{"compound": "cubic Nb-Ni-Pt compound NbNi4Pt", "space_group": "F-43m", "method": "r2SCAN with spin–orbit coupling", "mL(Ni) with spins along the a direction [μ_B]": 0.013, "mL(Pt) with spins along the a direction [μ_B]": 0.016}
{"compound": "barium tetragermanate-type BaSi4O9", "space_group": "P321", "system": "Vac_O defect, on the 6g position, fractional coordinates 0.11, 0.79, 0.33", "method": "r2SCAN with HSE06 band edges", "zero-phonon line for hole capture in charge state -1 [eV]": 5.98, "structural relaxation energy after a defect of charge -1 captures a hole [eV]": 1.52, "mean energy of the phonons coupled to hole capture by a centre of charge -1 [meV]": 71, "S (Huang–Rhys, lower bound) for h⁺ capture at q = -1": 21.3, "classical barrier for nonradiative hole capture in charge state -1 [eV]": 3.26, "emission maximum assuming radiative hole capture by a center of charge -1 [eV]": 4.45}
{"compound": "CdAl2", "space_group": "Fm-3m", "method": "HSE12+SOC", "density of states N(E) averaged over approximately EF ± 0.2 eV [states/eV per atom]": 0.271, "average Fermi velocity [10⁵ m/s]": 12.51, "Voigt–Reuss–Hill shear modulus [GPa]": 8.06, "Young's modulus (Voigt–Reuss–Hill average) [GPa]": 23.10, "C11 [GPa]": 59.52, "C12 [GPa]": 56.82}
{"compound": "rhombohedral Ba-Sr-Zn compound Ba2Sr2Zn3", "space_group": "R-3m", "method": "r2SCAN", "heat of formation [eV atom⁻¹]": -0.12}
{"compound": "I-42d CuInS2(110) on P-4m2 Si3Ge(112) [diamond structure (110)]", "method": "r2SCAN+rVV10 with HSE06 band edges", "valence band offset of CuInS2 with respect to Si3Ge [eV]": -0.760, "conduction band offset of CuInS2 with respect to Si3Ge [eV]": -0.397}
{"compound": "wurtzite CdSe", "space_group": "P63mc", "system": "-1.5% uniaxial strain along [11-20]", "lab value": "unstrained CdSe (P63mc): thermal conductivity 9 W/(m K) (300 K, approximate); unstrained CdSe (hexagonal, P63mc): thermal conductivity 6.9 W/(m K) (single crystal, along c); unstrained CdSe (hexagonal, point group 6mm, P63mc): thermal conductivity 6.2 W/(m K) (single crystal, in the basal plane, 293 K)", "method": "PET-MAD-S 1.6 (machine-learned potential)", "remark": "doubtful", "direction-averaged lattice contribution to the thermal conductivity at 300 K [W/(m·K)]": 7.136, "phonon thermal conductivity perpendicular to the c-axis at 300 K [W/(m·K)]": 6.728, "κL,c(300 K) [W/(m·K)]": 7.952, "isotopically pure lattice thermal conductivity κ_pure at 300 K, averaged over x, y and z [W/(m·K)]": 7.309}
{"compound": "tetragonal titanium gallium antimonide Ti10GaSb5", "space_group": "I422", "method": "r2SCAN", "heat of formation [eV atom⁻¹]": -0.59}
{"compound": "film of Rh (110) on InGaN2 (100) [wurtzite (11-20)]", "method": "r2SCAN+rVV10 with HSE06 band edges", "remark": "this method failed a lab check: a barrier's change between two metals on one substrate", "n-type SBH [eV]": 0.07, "p-type SBH [eV]": 1.53}